Computed values

| Crystal | Space group | Functional | Result |
|---|---|---|---|
| monoclinic Ge₂B₂O₇ | C2/m | HSE06 hybrid DFT | cell volume 185.0 Å³; number of formula units Z 2 |
| monoclinic Na₂Mn₂PaSe₆ | C2/m | r2SCAN+rVV10 | cell volume 540.5 Å³; number of formula units Z 2 |
| orthorhombic Gd₆Co₂Ga | Immm | r2SCAN meta-GGA | cell volume 914.4 Å³; number of atoms in the cell 36 |
| Pd5Hg2Sn | P4/mmm | DFT (PBEsol) | cell volume (8 atoms) 130.5 Å³ |